First-principles data

Calculations on Ba2N2I (C2/c) with r²SCAN yield a mean distance from the I site to its 6 nearest neighbours of 3.626 Å.